Calculated properties

hexagonal TlV$_{3}$O$_{6}$(SeO$_{3}$)$_{2}$ (P6$_{3}$); r2SCAN; theoretical gap slope with log volume: 0.64 eV; theoretical least direct gap slope with log volume: 0.62 eV